{"compound": "monoclinic V3Hf2Ta3C8", "space_group": "P2/m", "method": "DFT-r2SCAN", "volume of the conventional unit cell (16 atoms) [Å³]": 170.0}
{"compound": "monoclinic ScInAl2N4", "space_group": "C2/m", "method": "SCAN+rVV10", "conventional cell volume [Å³]": 160.8, "number of atoms in the cell": 16, "volume per atom [Å³]": 10.05}
{"compound": "Mg5ZnN4", "space_group": "Pmmn", "method": "DFT-r2SCAN", "unit cell volume (20 atoms) [Å³]": 242.8, "volume per atom [Å³]": 12.14}
{"compound": "tetragonal BeCu2SiS4", "space_group": "I-42m", "method": "HSE12", "unit cell volume [Å³]": 268.0, "number of formula units Z": 2, "volume per atom [Å³]": 16.75}
{"compound": "hexagonal KAs4O6(N3)", "space_group": "P6/mmm", "method": "r²SCAN+rVV10", "unit cell volume (14 atoms) [Å³]": 218.8}
{"compound": "hexagonal ScAg2Al3", "space_group": "P6/mmm", "method": "r²SCAN-L", "unit cell volume (6 atoms) [Å³]": 107.1}
{"compound": "trigonal GeSi3O8", "space_group": "P3", "method": "SevenNet-0 (machine-learned potential)", "unit cell volume [Å³]": 200.2, "number of formula units Z": 1}
{"compound": "rhombohedral CsNdO2", "space_group": "R-3m", "method": "SevenNet-0+D3(BJ) (machine-learned potential)", "conventional cell volume (hexagonal axes, 12 atoms) [Å³]": 241.1}
{"compound": "cubic Sr2SiGeS6", "space_group": "Fm-3m", "method": "DFT (LDA)", "volume of the conventional unit cell [Å³]": 822.2, "number of atoms in the cell": 40}
{"compound": "cubic Rh7Au", "space_group": "Fm-3m", "method": "r²SCAN+D3(BJ)-ATM+SOC", "unit-cell volume (Z = 4) [Å³]": 450.3}
{"compound": "orthorhombic Al2N3H3", "space_group": "Cmc2_1", "method": "DFT-r2SCAN", "unit-cell volume [Å³]": 282.6, "number of formula units Z": 4}
{"compound": "Mn(BF4)2", "space_group": "Pnma", "method": "r²SCAN+U", "conventional cell volume (Z = 4) [Å³]": 504.7}